Computed values

HSE06 hybrid DFT gives F on O's site next to a vacancy of In in bixbyite In2O3 (Ia-3) (remark: the host may rearrange around F_O–v_In(+1)) a net spin magnetic moment m$_s$ at defect charge +1 of 1 Bohr magnetons. HSE06 hybrid DFT gives a lanthanum–magnesium defect pair ($\mathrm{La_{Zr}}$–$\mathrm{Mg_{Zr}}$) in monoclinic ZrO$_2$ (P2$_1$/c, monoclinic) (remark: the host may rearrange around La_Zr–Mg_Zr(+1); a lower state of La_Zr–Mg_Zr(+1) may be missing) a net spin magnetic moment m$_s$ at defect charge +1 of 2 Bohr magnetons.